Calculated properties

When K₂SiTe₃ (C2/m) is calculated with r²SCAN+rVV10, the volume of the conventional unit cell is 903.6 Å³ and the number of atoms in the cell is 24. When RbLiPdF₆ (P312) is calculated with PBEsol, the volume of the conventional unit cell (9 atoms) is 146.3 Å³ and the volume per atom is 16.25 Å³. We ran PBE on CrMoN2 (P63/mmc) and found that its volume of the conventional unit cell (Z = 2) is 73.00 Å³. When ZrCuSi₂ (P4/nmm) is calculated with PBEsol, the volume of the conventional unit cell is 121.2 Å³, the number of formula units Z is 2 and the volume per atom is 15.15 Å³.